First-principles data

Within DFT-PBEsol, ε-CoSi is found to have a unit cell volume of 85.15 Å³ and a number of atoms in the cell of 8. Within optB88-vdW, AsNS<sub>2</sub>F<sub>6</sub> [C2/m, no. 12] is found to have a unit cell volume (20 atoms) of 303.4 Å³ and a volume per atom of 15.17 Å³.